Computed values

| Compound | Space group | Case | Method | Seebeck coefficient at 900 K (doping 1e+18 per cm³) [μV/K] | Seebeck coefficient at 900 K (doping 1e+19 per cm³) [μV/K] | Seebeck coefficient at 900 K (doping 1e+20 per cm³) [μV/K] | Seebeck coefficient at 900 K (doping 1e+21 per cm³) [μV/K] |
|---|---|---|---|---|---|---|---|
| Zn2Ga2O5 | R3m | holes | r2SCAN+SOC | 816 | 617 | 419 | 222 |